DFT results

GW (G₀W₀@PBE) gives RbLiO [P4/nmm] a theoretical lowest direct bandgap of 2.163 eV.